Simulation summary

When the zirconium molybdenum nitride ZrMoN₂ (P6̄m2) is calculated with GGA-PBE, the cell volume (Z = 1) is 51.70 Å³ and the volume per atom is 12.92 Å³.

When Ge1 Te1 (P3m1) is calculated with LDA, the unit cell volume is 56.58 Å³, the number of atoms in the cell is 2 and the volume per atom is 28.29 Å³.

We ran rev-vdW-DF2 on SrPd5 (P6/mmm) and found that its cell volume V (Z = 1) is 112.8 Å³ and its volume per atom is 18.80 Å³.

When the barium praseodymium zinc oxide BaPr₂ZnO₅ (I4/mcm) is calculated with r²SCAN, the cell volume V is 540.7 Å³ and the number of formula units Z is 4.